According to PBE, SiC [Cm] has a unit cell volume (Z = 10) of 214.4 Å³. According to r2SCAN+rVV10, Mg2Cd2O5H2 [No. 164] has a unit cell volume (Z = 1) of 109.4 Å³.